Calculated properties

We ran r2SCAN meta-GGA on Mg3Cd3Bi4 in P-4m2 and found that its cell volume is 321.1 Å³, its number of formula units Z is 1 and its volume per atom is 32.11 Å³.